Calculated properties

According to r2SCAN with HSE06 band edges, interstitial H in Heusler Ru2TiSn (space group Fm-3m) has a number of singly occupied orbitals in the +1 charge state of 0.00 and a number of singly occupied orbitals in the 0 charge state of 1. At the HSE level, FeCoSi2 (space group P4/mmm) shows a polycrystalline shear wave velocity of 3.326 km s⁻¹ and a Debye temperature (elastic) of 512.1 K. According to r2SCAN+rVV10 shifted to the HSE06 gap, C12H14CuO7P2 (space group C2/c, no. 15) has a refractive index n for 589 nm light polarised almost normal to the a–b plane of 1.60, a n_b(589 nm) of 1.69 and a refractive index n at 5° from [100] (λ = 589 nm) of 1.80. According to rev-vdW-DF2, diyttrium tritelluride (Y2Te3) (space group P2/m, no. 10) has a calculated density of 5.43 g cm⁻³ and an energy above the convex hull of competing phases of 49 meV per atom. At the HSE level, Eu_Sr in amorphous Sr–Ti–O (20 at.% Sr, 20 at.% Ti and 60 at.% O) (mean of the individual site values) (remark: this method failed its lab check; a learned potential made the glass) shows a (+1/0) defect level above the top of the valence band of 2.80 eV and a (+1/0) defect level below the bottom of the conduction band of 2.00 eV. At the HSE06+BSE level, KAlSiO4 (space group I-4, no. 82) (+1.2% equibiaxial strain in (110)) shows a binding energy E_bind of the lowest momentum-direct exciton of 1.095 eV and a refractive index at λ = 589 nm from the Bethe–Salpeter equation of 1.586. As measured, unstrained KAlSiO4 (kaliophilite) has a refractive index of 1.532 (at 589 nm, single tabulated index). According to r2SCAN+rVV10, Hg3Te2Br2 (space group I213, no. 199) has an effective mass of electrons of 0.49 mₑ. According to r²SCAN, Nb3Fe8Ni (space group R3m) has a mean Bader charge on niobium atoms of 0.98 e, a mean Bader charge on iron atoms of -0.33 e and a mean Bader charge on nickel atoms of -0.30 e. At the HSE level, Ti2NbMo3N6 (space group R3, no. 146) shows a calculated band-gap energy of 0.00 eV. According to HSE, Ti2ZnN (space group Cmcm, no. 63) has a calculated band-gap energy of 0.00 eV. At the r²SCAN level, Ca3Pd2Au (space group P4/mmm, no. 123) shows a reflectivity at 450 nm of 53 %, a reflectivity at 550 nm of 60 %, a reflectivity at 633 nm of 73 % and a reflectivity at 650 nm of 76 %. At the r²SCAN level, Hf4GeN2 (space group Cmcm, no. 63) shows a free-carrier plasma energy without interband screening of 3.15 eV, a minimum unscreened plasma energy over polarizations of 2.55 eV, a lowest volume plasmon energy E_p of 19.09 eV, a total solar absorptance of an opaque surface of 45 %, a daylight transmittance of a 10 nm film of 27 % and a width of the energy range where the principal components of Re ε differ in sign of 0.00 eV. At the r²SCAN level, uranium diantimonide (USb2) (space group Pnma, no. 62) shows a ΔE_f of -0.54 eV/atom. Measurements on USb2 (P4/nmm) find a formation enthalpy of -41.5 kcal/mol (298.15 K). According to r2SCAN+U and HSE06, MgMnF4 (space group C2/c, no. 15) has a highest polar LO phonon frequency of 581 cm-1. According to r2SCAN+U, the (010) surface plane of CaFeO(AsO4) (space group P212121, no. 19) has a specific surface energy of 0.71 J m⁻². At the r²SCAN level, SrLaAl3O7 (space group Cmm2) (at 600 K) shows a lattice thermal conductivity of 2.0 W m-1 K-1, a lattice thermal conductivity κ_l in the absence of isotopic disorder of 2.0 W m-1 K-1, a lattice thermal conductivity including grain-boundary scattering (100 nm grains) of 1.8 W m-1 K-1, a lattice heat diffusivity of 0.73 mm²/s, an isochoric volumetric heat capacity of 2.75 MJ/(m³ K) and a heat-capacity-weighted anharmonic linewidth (% of frequency) of 4.8. According to HSE, Ra2LuSbO6 (space group Fm-3m, no. 225) has a calculated maximum bandgap in the neighbourhood of the Fermi energy of 5.112 eV and a calculated highest occupied to lowest unoccupied eigenvalue gap of 5.112 eV. At the HSE06 with spin–orbit coupling level, hafnium(IV) sulfide (HfS2) (space group R-3m, no. 166) shows a n_i(900 K) of 3.6e+15 cm^-3. At the r²SCAN level, La3AgN (space group Pnma, no. 62) shows a K_0 of 67 GPa. At the r²SCAN level, Ca2RhCuGa (space group Imm2) shows an ε_2 at 0.5 eV excluding the intraband (Drude) term of 75, an ε_2 at 0.75 eV excluding the intraband (Drude) term of 43, an ε_2 at 1 eV excluding the intraband (Drude) term of 22, an ε_2 at 1.25 eV excluding the intraband (Drude) term of 15, an ε_2 at 1.5 eV excluding the intraband (Drude) term of 9.4 and an ε_2 at 2 eV excluding the intraband (Drude) term of 11. According to r2SCAN+rVV10, ordered Sr0.5Ca1.5Pd (space group C2/m, no. 12) has a calculated monolayer band gap of 0.00 eV. At the r²SCAN level, Y3AuGa3 (space group C2/m, no. 12) shows a reflectivity at 450 nm of 40 %, a reflectivity at 550 nm of 47 %, a reflectivity at 633 nm of 49 % and a reflectivity at 650 nm of 49 %. According to r2SCAN+U and HSE06, Mg3Fe3(PO4)4 (space group P1) has a maximum longitudinal piezoelectric stress coefficient of 0.04 C/m², a maximum longitudinal piezoelectric strain coefficient of 0.5 pC/N, a maximum shear piezoelectric coefficient d of 1.6 pC/N, an unsigned hydrostatic piezo coefficient d_h of 0.3 pC/N, a max. longitudinal piezo voltage constant g of 9.9 mV m/N and a highest thickness coupling coefficient k_t² of 0.0 %. According to r2SCAN with spin–orbit coupling, CH7N9 (space group P21/c) has a spin-orbit-induced spin splitting in the valence band of 0.00 meV, a coefficient α of the SOC-induced valence-band spin splitting of 0.00 eV Å, a spin-splitting energy ΔE (CB) of 0.00 meV and a SOC-induced spin-splitting parameter α (conduction band) of 0.00 eV Å.